{"compound": "PdCo", "space_group": "P-6m2, no. 187", "method": "PBE+D2", "magnetic moment [μB per formula unit]": 2.16}
{"compound": "RuLi2Si", "space_group": "P4/nmm, no. 129", "method": "PBEsol", "net moment [μB/formula unit]": 0.00}